Simulation summary

Formula, Symmetry, Case, expt., Functional, Result
potassium hexabromoselenate (K2SeBr6), "P4/mnc, No. 128", -, -, "at 0 K, the Pockels tensor", largest component of the clamped Pockels tensor 0.00 pm/V; n³r^S/ε in the optimum orientation (ε ∥ applied field) 0.00 pm/V; maximum clamped electro-optic figure of merit n³r 0.00 pm/V
MnFeSb2, "P-3m1, No. 164", -, -, DFT (PBE), maximum magnetic moment on an individual atom 3.06 μ_B; magnetisation μ0M 0.54 T; magnitude of the spin polarisation of the Fermi-level density of states 20 %; energy change from FM to the most stable non-FM ordering 10 meV per magnetic atom
BeMnSiO4, "Pc, No. 7", -, -, DFT (PBE), calculated density 3.28 g cm⁻³; cohesive energy per atom 5.85 eV atom⁻¹
LaCuTe2, P3m1, -, -, HSE06 hybrid DFT, calculated VBM–CBM gap 1.27 eV
ordered Hf0.5Ti0.5Si2, "Amm2, No. 38", under uniaxial strain of -1% in the [001] direction, -, DFT (PBE), density of states within about 0.2 eV of the Fermi energy 0.226 states/eV per atom
Sn2CdS3, "P-3m1, No. 164", -, -, mBJ, hole effective mass (harmonic mean over directions) 0.431 m₀
Rb2TlSn4, I4mm, -, -, DFT (PBE), average volume per atom 44.8 A^3/atom
Ca2Rh3Al, P63/mmc, no spin, -, r2SCAN meta-GGA, calculated density 6.49 g cm⁻³; cohesive energy per atom 4.64 eV atom⁻¹; total density of states (TDOS) at EF 0.51 per eV per atom
ScCuSi, "P63mc, No. 186", -, -, r2SCAN meta-GGA, formation energy -0.70 eV atom⁻¹
Tl2FeVS4, "P4222, No. 93", -, -, r2SCAN meta-GGA, calculated density 5.46 g cm⁻³; energy relative to competing phases 14 meV per atom; cohesive energy per atom 3.92 eV atom⁻¹
NaTiO(PO4), "Cc, No. 9", -, -, HSE06 hybrid DFT, calculated Eg^dir 4.91 eV
AlB2-type hafnium diboride, -, "neutral point defect H_i, +1.6% biaxial strain in the (0001) plane, 24-atom supercell", -, DFT (PBEsol), density of states within about 0.4 eV of the Fermi energy 0.130 states/eV per atom
LaRhSi, "P4/nmm, No. 129", -, -, r2SCAN+rVV10, maximum magnetic moment on an individual atom 0.06 μ_B; magnetisation μ0M 0.03 T; magnitude of the spin polarisation of the Fermi-level density of states 70 %; energy change from FM to the most stable non-FM ordering 5 meV per magnetic atom
rock-salt SrO, Fm-3m, +0.5% biaxial strain in the (111) plane, "unstrained SrO (Fm-3m): electron mass 0.77 m_e (polaron, Hall mobility)", DFT (PBEsol), effective mass of electrons 0.50 m₀
CaLa2S4, I-42d, -, "CaLa2S4 (Th3P4 type, I-43d): band gap 2.7 eV (powder)", HSE06 hybrid DFT, calculated Eg^dir 3.07 eV
RbNa2BN2, "I4/mmm, No. 139", -, -, HSE06 hybrid DFT, calculated Eg^dir 3.69 eV
NaNb2Se4, P3m1, -, -, r2SCAN+rVV10, formation energy -1.09 eV atom⁻¹
MgGa2, P63/mmc, -, "MgGa2 (phase not stated): formation enthalpy -27.72 kJ/mol (derived from measured fusion and liquid mixing enthalpies, fusion and mixing calorimetry)", rev-vdW-DF2, formation energy -0.13 eV atom⁻¹
Sr2Be2RuO7, "P-421m, No. 113", -, -, r2SCAN meta-GGA, maximum magnetic moment on an individual atom 0.81 μ_B; magnetisation μ0M 0.00 T; energy change from FM to the most stable non-FM ordering -4 meV per magnetic atom
KDP (KH2PO4), "I4cm, No. 108", -, -, r2SCAN+rVV10, net spin moment 0.00 μB/atom
gillespite-type SrCrSi4O10, -, -, -, r2SCAN+U, calculated density 3.14 g cm⁻³; energy relative to competing phases 3 meV per atom
Mg3SbI3, "Pm-3m, No. 221", -, -, HSE06 hybrid DFT, calculated VBM–CBM gap 0.64 eV
Ca2PdSiI, R3m, -, -, r2SCAN meta-GGA, calculated density 4.29 g cm⁻³; energy relative to competing phases -30 meV per atom; cohesive energy per atom 3.98 eV atom⁻¹; total density of states (TDOS) at EF 0.36 per eV per atom
FeZrTe, "F-43m, No. 216", -, -, HSE06 hybrid DFT, calculated VBM–CBM gap 1.78 eV